Computed values

Compound  Space group  Functional  Result
TiWRuIr  P4mm, No. 99  r2SCAN  calculated density 14.48 g/cm3; average nearest-neighbour interatomic distance 2.571 Å; lattice constant a 3.042 Å; c-axis length 6.505 Å; Ir-site bond length averaged over the 14 nearest neighbours 2.899 Å
Sb2SeS  P3m1  r2SCAN+rVV10  calculated density 5.48 g/cm3; decomposition energy ΔE$_d$ (compound minus competing phases) 43 meV per atom
LiBa(CO3)F  P-6  r2SCAN+rVV10  calculated density 4.13 g/cm3; decomposition energy ΔE$_d$ (compound minus competing phases) 43 meV per atom; cohesive energy 5.65 eV atom⁻¹
Y(OH)F$_2$  Pna2$_1$, No. 33  PBE  calculated density 4.24 g/cm3; decomposition energy ΔE$_d$ (compound minus competing phases) 32 meV per atom; cohesive energy 5.48 eV atom⁻¹
Na2NiSe2  Cmc21  r2SCAN  calculated density 4.11 g/cm3; decomposition energy ΔE$_d$ (compound minus competing phases) 14 meV per atom; cohesive energy 3.25 eV atom⁻¹
BaTi$_3$Se$_6$  P-31m, No. 162  PBEsol  calculated density 4.84 g/cm3; DOS at E$_F$ 0.59 per eV per atom
CoMn2F6  C2/m  PBE+U  calculated density 3.69 g/cm3
VCrSb$_4$  P4/nbm, No. 125  r2SCAN  calculated density 7.67 g/cm3; decomposition energy ΔE$_d$ (compound minus competing phases) 152 meV per atom; cohesive energy 3.03 eV atom⁻¹; DOS at E$_F$ 0.55 per eV per atom